{"formula": "Pb₂TlKBr₆", "sg": "R3", "xc": "HSE", "lowest zone-center optical phonon frequency (negative if imaginary) [cm-1]": 32.38}